{"formula": "CaBi2PdO6", "sg": "R3, rhombohedral", "xc": "r2SCAN meta-GGA", "per-atom electron population of the occupied Bi(6s) states": 1.8, "centre of gravity of the occupied Bi 6s states with respect to the top of the valence band [eV]": -8.92, "per-atom electron population of the occupied Bi(6p) states": 1.4, "centre of gravity of the occupied Bi 6p states with respect to the top of the valence band [eV]": -3.70, "per-atom electron population of the occupied Pd(4d) states": 7.8, "centre of gravity of the occupied Pd 4d states with respect to the top of the valence band [eV]": -4.01}
{"formula": "Rb5As2I2", "sg": "Cmce", "xc": "r2SCAN+rVV10", "per-atom electron population of the occupied Rb(4p) states": 6.0, "Rb 4p-band center vs. EF (occupied states) [eV]": -12.48, "per-atom electron population of the occupied As(4s) states": 1.8, "As 4s-band center vs. EF (occupied states) [eV]": -9.82, "per-atom electron population of the occupied As(4p) states": 4.1, "As 4p-band center vs. EF (occupied states) [eV]": -1.77}
{"formula": "C38H32Cl4Si2", "sg": "P-1, triclinic", "xc": "r2SCAN+rVV10", "per-atom electron population of the occupied Si(3p) states": 1.9, "per-atom electron population of the occupied C(2p) states": 3.1, "per-atom electron population of the occupied H(1s) states": 0.7, "centre of gravity of the occupied H 1s states with respect to the top of the valence band [eV]": -5.34, "per-atom electron population of the occupied Cl(3p) states": 5.1, "centre of gravity of the occupied Cl 3p states with respect to the top of the valence band [eV]": -3.05}
{"formula": "cubic Laves phase NdMg2", "xc": "r2SCAN meta-GGA", "per-atom electron population of the occupied Nd(5d) states": 2.7, "Nd 5d-band center vs. EF (occupied states) [eV]": -1.13}
{"formula": "Y3Ir5B2", "sg": "P4/mbm", "xc": "r2SCAN meta-GGA", "per-atom electron population of the occupied Y(4d) states": 2.1, "Y 4d-band center vs. EF (occupied states) [eV]": -2.80, "per-atom electron population of the occupied Ir(5d) states": 7.9, "Ir 5d-band center vs. EF (occupied states) [eV]": -3.11, "per-atom electron population of the occupied B(2p) states": 2.5, "B 2p-band center vs. EF (occupied states) [eV]": -4.88}
{"formula": "RbPSe6", "sg": "Pca2_1, orthorhombic", "xc": "r2SCAN+rVV10", "per-atom electron population of the occupied Rb(4p) states": 6.0, "centre of gravity of the occupied Rb 4p states with respect to the top of the valence band [eV]": -10.22, "per-atom electron population of the occupied P(3p) states": 3.0, "per-atom electron population of the occupied Se(4p) states": 4.3, "centre of gravity of the occupied Se 4p states with respect to the top of the valence band [eV]": -2.36}
{"formula": "Pr2ZrS5", "sg": "Pnma, orthorhombic", "xc": "r2SCAN meta-GGA", "per-atom electron population of the occupied Pr(5d) states": 1.8, "per-atom electron population of the occupied Zr(4d) states": 2.5, "per-atom electron population of the occupied S(3p) states": 4.7, "centre of gravity of the occupied S 3p states with respect to the top of the valence band [eV]": -2.45}
{"formula": "BaCuIn", "sg": "Pnma", "xc": "r2SCAN meta-GGA", "per-atom electron population of the occupied In(5p) states": 2.8, "In 5p-band center vs. EF (occupied states) [eV]": -2.01}